Within r²SCAN, monoclinic Au2O6Ru (C2/m) is found to have a net moment of 0.00 μB/atom.

Gd3SbO3 (C2/m) was studied in r²SCAN, where its net moment equals 0.00 μB/atom.

tetragonal CoRh9V2 (P4/mmm) was studied in r²SCAN, where its net moment equals 0.00 μB/atom.

Within r2SCAN+rVV10, triclinic K4Cu2(O2)(OH)6·10H2O (P-1) is found to have a net moment of 0.00 μB/atom.

Fe8Co11Ge4 (P-42m) was studied in r²SCAN, where its net moment equals 1.78 μB/atom.

orthorhombic Cr2Mo4O9 (Pbcn) was studied in r2SCAN+U, where its net moment equals 0.00 μB/atom.

CeAl3 (Pm-3m) was studied in r²SCAN, where its net moment equals 0.00 μB/atom.

Within r2SCAN+rVV10, tetragonal GaLiSe2 (P4_12_12) is found to have a net moment of 0.00 μB/atom.

Within HSE, trigonal ordered BeSe0.5S0.5 (P3m1) is found to have a net moment of 0.00 μB/atom.

hexagonal Ge3La5 (P6_3/mcm) was studied in rev-vdW-DF2, where its net moment equals 0.00 μB/atom.

orthorhombic AuCo3Zr8 (C222) was studied in r²SCAN, where its net moment equals 0.08 μB/atom.

tetragonal N4OTi8 (P-4m2) was studied in r²SCAN, where its net moment equals 0.00 μB/atom.

orthorhombic Nb2O7Th (Cmcm) was studied in r²SCAN, where its net moment equals 0.00 μB/atom.

cubic BePo (F-43m) was studied in HSE06+D3, where its net moment equals 0.00 μB/atom.

Within r2SCAN+rVV10, tetragonal ordered HgSe0.75S0.25 (P-4m2) is found to have a net moment of 0.00 μB/atom.

Within r2SCAN+rVV10, monoclinic O8Pb3Ti (P2/c) is found to have a net moment of 0.00 μB/atom.

Within r²SCAN, tetragonal Fe2InTi (P4/mmm) is found to have a net moment of 0.90 μB/atom.

tetragonal Ru3V2Zr (P4/mmm) was studied in r²SCAN, where its net moment equals 0.00 μB/atom.

Within r2SCAN+rVV10, orthorhombic Co2In4Sc5 (Pbam) is found to have a net moment of 0.00 μB/atom.

tetragonal Al5Cr2Zr (I4/mmm) was studied in r²SCAN, where its net moment equals 0.00 μB/atom.

V6MoCr5 (Cmmm) was studied in r²SCAN, where its net moment equals 0.29 μB/atom.

Within r²SCAN, tetragonal CoMgSb (P4/nmm) is found to have a net moment of 0.00 μB/atom.

cubic Cr4GaNaS8 (F-43m) was studied in r²SCAN, where its net moment equals 0.00 μB/atom.

Within PBEsol+D3(BJ), trigonal CuO6SrTe (P312) (remark: doubtful: the run may have ended in a false, metastable or unconverged electronic or spin state) is found to have a net moment of 0.00 μB/atom.